Computed values

monoclinic As4TeSe2 in Cm
functional: r2SCAN+rVV10
volume of the unit cell: 351.5 Å³
number of atoms in the cell: 14

orthorhombic CSiO4 in F222
functional: DFT-PBEsol
unit cell volume (Z = 8): 507.6 Å³

orthorhombic MgIrSi in Pnma
functional: DFT-PBEsol
unit cell volume (12 atoms): 183.2 Å³

Mg3S2Se in R3
functional: DFT-PBEsol
volume of the unit cell (hexagonal axes): 851.5 Å³
number of atoms in the cell: 36

orthorhombic ordered Zr0.25Hf0.75O2 in Cmmm
functional: DFT (r2SCAN)
unit cell volume (24 atoms): 303.3 Å³

LiBi2FeS5 in C2/m
functional: DFT (r2SCAN)
cell volume: 777.2 Å³
number of formula units Z: 4

Cs2AgAuTe2 in P-6m2
functional: hybrid DFT (HSE06)
cell volume (Z = 1): 225.9 Å³
volume per atom: 37.65 Å³

cubic CsHgCl3 in P213
functional: DFT-PBE
unit-cell volume: 986.8 Å³
number of formula units Z: 4

scheelite strontium tungstate
functional: r2SCAN+U
volume of the unit cell: 352.1 Å³
number of atoms in the cell: 24

rhombohedral ZrTiSb2 in R-3m
functional: DFT (r2SCAN)
unit cell volume (hexagonal axes): 280.3 Å³
number of formula units Z: 3

tetragonal Zn5SeTe4 in I-4m2
functional: SevenNet-l3i5 (machine-learned potential)
volume of the conventional unit cell: 566.5 Å³
number of formula units Z: 2

rhombohedral NiCu3 in R-3m
functional: hybrid DFT (HSE06)
volume of the unit cell (hexagonal axes): 138.1 Å³
number of atoms in the cell: 12

monoclinic MnCr2Se4 in C2/m
functional: DFT (r2SCAN)
volume of the unit cell: 286.9 Å³
number of formula units Z: 2

triclinic Co2FeNi6 in P-1
functional: DFT (r2SCAN)
volume of the conventional unit cell (Z = 1): 96.41 Å³

triclinic C42H24N16Se2 in P-1
functional: HSE06+D3(BJ)
unit cell volume (84 atoms): 964.5 Å³

monoclinic Pd3Bi2S2 in C2/m
functional: r2SCAN+rVV10
cell volume (Z = 4): 582.7 Å³
volume per atom: 20.81 Å³

CsRbInBr3 in Cmmm
functional: r2SCAN+rVV10
cell volume (24 atoms): 907.4 Å³
volume per atom: 37.81 Å³

Fe2Co5Ni3 in C2/m
functional: DFT-PBEsol
cell volume (Z = 2): 210.9 Å³
volume per atom: 10.54 Å³

orthorhombic Li3Fe2IrAs3 in Pmmn
functional: DFT (r2SCAN)
cell volume (Z = 2): 281.5 Å³
volume per atom: 15.64 Å³

cubic RbBa7Lu4Bi4O24 in P-43m
functional: DFT (r2SCAN)
cell volume V (Z = 1): 620.0 Å³

MgPb3S3Se in Cm
functional: DFT-PBEsol
unit-cell volume: 390.0 Å³
number of atoms in the cell: 16
volume per atom: 24.38 Å³

rhombohedral NbAgCo3Ni in R3m
functional: DFT (r2SCAN)
volume of the unit cell (hexagonal axes): 229.5 Å³
number of formula units Z: 3

cubic TiNb in Pm-3m
functional: DFT-PBEsol
cell volume V (2 atoms): 33.52 Å³

PtHf2S5 in Pm
functional: r2SCAN+rVV10
conventional cell volume: 1713 Å³
number of formula units Z: 10
volume per atom: 21.41 Å³